Computed values

Formula	Space group	Theory	Result
Sr$_{6}$NiAg intermetallic	P$\bar{3}$1c	r2SCAN meta-GGA	ω$_{p}$ 1.78 eV; root-mean-square Fermi velocity 2.97 ×10⁵ m/s; product of resistivity and mean free path 51.7 ×10⁻¹⁶ Ω m²; ω$_{p}$,min 1.70 eV; maximum plasma frequency 1.93 eV; best-axis ρλ 43.9 ×10⁻¹⁶ Ω m²
Zr6IrPd	I4/mmm	r2SCAN meta-GGA	ω$_{p}$ 3.43 eV; root-mean-square Fermi velocity 3.24 ×10⁵ m/s; product of resistivity and mean free path 15.0 ×10⁻¹⁶ Ω m²; ω$_{p}$,min 3.24 eV; maximum plasma frequency 3.52 eV; best-axis ρλ 14.2 ×10⁻¹⁶ Ω m²
Zr$_{2}$TiPd$_{9}$ intermetallic	P4/mmm	r2SCAN meta-GGA	ω$_{p}$ 2.34 eV; root-mean-square Fermi velocity 4.21 ×10⁵ m/s; product of resistivity and mean free path 48.8 ×10⁻¹⁶ Ω m²; ω$_{p}$,min 1.80 eV; maximum plasma frequency 2.57 eV; best-axis ρλ 39.9 ×10⁻¹⁶ Ω m²
ScHfPt$_{4}$Ga$_{2}$ intermetallic	P$\bar{6}$m2	r2SCAN meta-GGA	ω$_{p}$ 4.64 eV; root-mean-square Fermi velocity 5.64 ×10⁵ m/s; product of resistivity and mean free path 14.1 ×10⁻¹⁶ Ω m²; ω$_{p}$,min 2.85 eV; maximum plasma frequency 5.31 eV; best-axis ρλ 10.8 ×10⁻¹⁶ Ω m²
NaCl$_{3}$ (sodium trichloride)	Pm$\bar{3}$n	r2SCAN meta-GGA	ω$_{p}$ 4.62 eV; root-mean-square Fermi velocity 6.83 ×10⁵ m/s; product of resistivity and mean free path 18.7 ×10⁻¹⁶ Ω m²
Sc2Ga9Al	P4/mmm	r2SCAN meta-GGA	ω$_{p}$ 6.33 eV; root-mean-square Fermi velocity 8.06 ×10⁵ m/s; product of resistivity and mean free path 10.9 ×10⁻¹⁶ Ω m²; ω$_{p}$,min 5.40 eV; maximum plasma frequency 6.75 eV; best-axis ρλ 9.88 ×10⁻¹⁶ Ω m²
LaPtTl intermetallic	P$\bar{6}$2m	r2SCAN meta-GGA	ω$_{p}$ 3.12 eV; root-mean-square Fermi velocity 3.61 ×10⁵ m/s; product of resistivity and mean free path 20.6 ×10⁻¹⁶ Ω m²; ω$_{p}$,min 2.80 eV; maximum plasma frequency 3.68 eV; best-axis ρλ 14.7 ×10⁻¹⁶ Ω m²
Ag$_{6}$ZnGa$_{2}$ intermetallic	C2/m	r2SCAN meta-GGA	ω$_{p}$ 6.82 eV; root-mean-square Fermi velocity 11.1 ×10⁵ m/s; product of resistivity and mean free path 12.2 ×10⁻¹⁶ Ω m²; ω$_{p}$,min 6.11 eV; maximum plasma frequency 7.22 eV; best-axis ρλ 10.8 ×10⁻¹⁶ Ω m²
Sc$_{4}$Ni$_{5}$Zn intermetallic	P4/mmm	r2SCAN meta-GGA	ω$_{p}$ 5.05 eV; root-mean-square Fermi velocity 5.11 ×10⁵ m/s; product of resistivity and mean free path 10.2 ×10⁻¹⁶ Ω m²; ω$_{p}$,min 4.28 eV; maximum plasma frequency 5.40 eV; best-axis ρλ 9.33 ×10⁻¹⁶ Ω m²
zirconium rhenium boride (Zr$_{9}$Re$_{4}$B)	P6$_{3}$/mmc	r2SCAN meta-GGA	ω$_{p}$ 1.91 eV; root-mean-square Fermi velocity 2.06 ×10⁵ m/s; product of resistivity and mean free path 30.2 ×10⁻¹⁶ Ω m²; ω$_{p}$,min 1.62 eV; maximum plasma frequency 2.39 eV; best-axis ρλ 19.1 ×10⁻¹⁶ Ω m²
Sc$_{4}$RhAg$_{3}$ intermetallic	P4/mmm	r2SCAN meta-GGA	ω$_{p}$ 5.25 eV; root-mean-square Fermi velocity 5.30 ×10⁵ m/s; product of resistivity and mean free path 10.0 ×10⁻¹⁶ Ω m²; ω$_{p}$,min 5.18 eV; maximum plasma frequency 5.28 eV; best-axis ρλ 9.74 ×10⁻¹⁶ Ω m²
DyNiAl	P-62m	r2SCAN meta-GGA	ω$_{p}$ 3.79 eV; root-mean-square Fermi velocity 3.50 ×10⁵ m/s; product of resistivity and mean free path 13.0 ×10⁻¹⁶ Ω m²; ω$_{p}$,min 2.85 eV; maximum plasma frequency 5.18 eV; best-axis ρλ 7.32 ×10⁻¹⁶ Ω m²